Calculated properties

Crystal; Space group; Case; Theory; Remark; Result
Ca2CdOsO6; R3; -; r2SCAN; -; "Drude plasma frequency 0.52 eV; rms Fermi velocity ⟨v_F²⟩^(1/2) 0.74 ×10⁵ m/s; resistivity–mean free path product (ρλ) 145 ×10⁻¹⁶ Ω m²; lowest free-carrier plasma energy 0.45 eV; largest principal plasma frequency 0.64 eV; best-axis ρλ 98.3 ×10⁻¹⁶ Ω m²"
SnGe; P-6m2; uniaxial strain ∥ [0001]: -3%; optPBE-vdW; -; "density of states within about 0.2 eV of the Fermi energy 0.067 states/eV per atom; elastic strain energy 9.060 meV per atom; uniaxial tensile stress (negative in compression) -3.173 GPa"
Cd3BeSe4; P-43m; Br substitutional on Se (Br_Se); r2SCAN+rVV10 with HSE06 band edges; -; "donor level (+/0) above Ev 2.10 eV; donor level (+/0) below Ec 0.02 eV"
beta-Ga2O3; C2/m; Be on Ga's site next to a vacancy of Ga; r2SCAN; Be_Ga–v_Ga can rearrange into a lower defect; metastable double acceptor level (-/2-) above Ev 0.74 eV